Calculated properties

Within LDA, SrSbVO5 (P-1) (-3% biaxial strain in the (100) plane) is found to have a mean electron effective mass of 2.13 m_e. lithium americium bromide (Li2AmBr6) (P-31m) was studied in r2SCAN+rVV10, where its mean electron effective mass equals 6.00 m_e. CHoN2O2Tm (P3m1) was studied in r²SCAN, where its mean electron effective mass equals 0.70 m_e. gallium vanadium oxide (GaVO4) (Cmcm) was studied in PBEsol, where its mean electron effective mass equals 2.89 m_e. Within r²SCAN, orthorhombic Bi2O5Si (Cmc21) is found to have a mean electron effective mass of 0.52 m_e. potassium thallium oxide (KTlO) (C2/m) (+1.6% uniaxial deformation along [100]) was studied in GLLB-SC, where its mean electron effective mass equals 0.50 m_e. sodium yttrium zinc telluride (NaYZn2Te4) (P-3m1) was studied in HSE06 with spin-orbit coupling where it matters, over all directions, where its mean electron effective mass equals 0.43 m_e. magnesium tin bromide (MgSn2Br6) (C2/m) was studied in r2SCAN+rVV10, where its mean electron effective mass equals 0.61 m_e. Within r2SCAN+rVV10, AgSbSe3Sn (P21/m) is found to have a mean electron effective mass of 0.28 m_e. Within HSE06 with spin-orbit coupling where it matters, over all directions, Si2Se (Ama2) is found to have a mean electron effective mass of 0.26 m_e. Within r2SCAN+rVV10, NS3Sb3 (P63/m) is found to have a mean electron effective mass of 0.15 m_e. Within r²SCAN, InO4P (I-4) is found to have a mean electron effective mass of 0.62 m_e. Y3O3Se (R-3) was studied in r²SCAN, where its mean electron effective mass equals 0.63 m_e. AsO8SbSrZr (Cm) was studied in r²SCAN, where its mean electron effective mass equals 0.64 m_e. Within r2SCAN+rVV10, lead americium iodide (PbAmI4) (C2/m) is found to have a mean electron effective mass of 0.51 m_e. Cl2CoF2Na2 (C2/m) was studied in r2SCAN+U, where its mean electron effective mass equals 25.00 m_e.